First-principles data

We ran r2SCAN on Nowotny–Juza LiCdP and found that its heat of formation is -0.6 eV atom⁻¹.
We ran r2SCAN on CsLiO (Pnma) and found that its heat of formation is -1.5 eV atom⁻¹.
We ran r2SCAN on RhCu2Be2 (Cmmm) and found that its heat of formation is -0.3 eV atom⁻¹.
When ZnHgSeTe (R3m) is calculated with PBEsol, the heat of formation is -0.3 eV atom⁻¹.